First-principles data

compound  symmetry  expt.  theory  result
ordered Cd₀.₅Zn₀.₅S  P6̄m2, no. 187  -  DFT-PBEsol  density ρ 4.665 g cm⁻³; mean nearest-neighbour distance 2.424 Å; a-axis lattice constant 4.199 Å; unit-cell edge length c 5.639 Å; Cd-site bond length averaged over the 3 nearest neighbours 2.424 Å
indium rhodium vanadium oxide (InRhV₂O₈)  Pmma, no. 51  -  DFT-HSE06  calculated direct band gap 2.52 eV
TiVO4  P21  -  r²SCAN+rVV10  density ρ 4.45 g cm⁻³; E_compound − E_competing phases 20 meV per atom; energy of cohesion 6.55 eV per atom
lithium manganese phosphide (LiMnP)  Pnma, no. 62  -  DFT-r2SCAN  volume per atom 16.2 Å³/atom
RaIBr  Pnma, no. 62  -  r²SCAN+rVV10  formation energy per atom -2.33 eV per atom
cesium iron chloride (CsFeCl₄)  Ama2, no. 40  CsFeCl4 (BaSO4 type, Pnma): density 2.74 g/cm³ (single crystal)  r²SCAN+U+rVV10  density ρ 3.00 g cm⁻³
Gd₂RuPd intermetallic  Fm3̄m, no. 225  -  DFT-r2SCAN  maximum on-site magnetic moment 7.10 Bohr magnetons; saturation magnetisation μ_0M_s 1.98 T; abs((N_↑ − N_↓)/(N_↑ + N_↓)) at E_F 15 %; energy by which FM order is favored over the best competing order 6 meV per magnetic atom
TiRhCoAl intermetallic  P4mm, no. 99  -  DFT-PBE  volume per atom 13.4 Å³/atom
TiW₂S₃Se₃  P3m1, no. 156  -  revTPSS  mean density of states in a window of roughly ±0.2 eV centred on E_F 0.346 states/eV per atom
Bi₂HfO₄Se  P4/mmm, no. 123  -  r²SCAN+rVV10  formation energy per atom -2.08 eV per atom
silver cobalt gallium selenide (AgCo₂GaSe₄)  Pmn2₁, no. 31  -  r²SCAN+rVV10  density ρ 5.61 g cm⁻³; E_compound − E_competing phases 24 meV per atom; energy of cohesion 3.76 eV per atom
cubic CsSrCl₃  -  -  DFT-r2SCAN  volume per atom 36.4 Å³/atom